compound  symmetry  system  functional  remark  result
Mg₂Cd₂S₃Se  Cm  neutral missing magnesium atom (next to 3 S and 1 Se), supercell of 32 atoms  DFT (r2SCAN)  -  average outward breathing displacement of the defect's nearest neighbours 0.112 Å; largest displacement of a host atom 0.598 Å
Zr₂O  P312  neutral missing zirconium atom (site 1 of 2), supercell of 36 atoms  DFT (r2SCAN)  -  average outward breathing displacement of the defect's nearest neighbours 0.103 Å; largest displacement of a host atom 0.162 Å
Mg₆Ag₅Sn  C2/m  neutral missing magnesium atom (14-fold site), supercell of 24 atoms  DFT (r2SCAN)  doubtful: the result may have an error that comes from the set-up or the analysis  average outward breathing displacement of the defect's nearest neighbours -0.103 Å
Sc₄GaTe₂Se  P2/m  neutral gallium-on-scandium antisite defect (next to 2 Ga, 1 Se and 3 Te), supercell of 32 atoms  DFT (r2SCAN)  -  average outward breathing displacement of the defect's nearest neighbours 0.059 Å; largest displacement of a host atom 0.140 Å
CaY2Te3  P-3m1  neutral Te vacancy (next to 6 Y), 24-atom cell  DFT (r2SCAN)  -  average outward breathing displacement of the defect's nearest neighbours -0.122 Å; largest displacement of a host atom 0.123 Å
AgGeTaO₅  C2/c  neutral missing germanium atom, supercell of 32 atoms  DFT (r2SCAN)  -  average outward breathing displacement of the defect's nearest neighbours 0.200 Å; largest displacement of a host atom 2.231 Å
K₂MnI₅  I4mm  neutral missing iodine atom (1-fold site), supercell of 32 atoms  DFT (r2SCAN)  -  average outward breathing displacement of the defect's nearest neighbours 0.165 Å; largest displacement of a host atom 0.261 Å